Simulation summary

Crystal	Symmetry	Case	Method	Relative weight of the Wigner coherence term in κ_lat at 300 K (BTE with an ML interatomic potential) [%]	Four-phonon scattering fraction for heat-carrying phonons at 300 K (BTE, MLIP) [%]	Thermal-conductivity-weighted median phonon mean free path at 300 K from the BTE with a machine-learning interatomic potential [nm]	aa component of the lattice thermal conductivity tensor at 300 K (phonon Boltzmann equation, ML interatomic potential) [W/mK]	MLIP-based phonon thermal conductivity in the b direction at 300 K from Boltzmann transport theory [W/mK]	Lattice thermal conductivity κL in the c direction at 300 K from the phonon BTE with a machine learning interatomic potential [W/mK]	experiment
AsBeLi	P6_3/mmc	temperature: 300	Boltzmann equation in PET-MAD, on a structure that the potential relaxed and DFT didn't	3.50	22.1	9.4	6.30	6.30	1.72	-
ordered MgSe0.5S0.5	R-3m	temperature: 300	Boltzmann equation in PET-MAD, on a structure that the potential relaxed and DFT didn't	4.34	11.6	13.4	5.06	5.06	5.06	-
B	R-3m	temperature: 300	Boltzmann equation in PET-MAD, on a structure that the potential relaxed and DFT didn't	0.38	3.4	187.3	91.71	91.71	112.58	B (phase not stated): thermal conductivity = 27 W/(m K) (crystalline)
CsCuGeSe2Te	P4cc	temperature: 300	Boltzmann equation in PET-MAD, on a structure that the potential relaxed and DFT didn't	39.83	12.5	5.4	0.30	0.30	0.68	-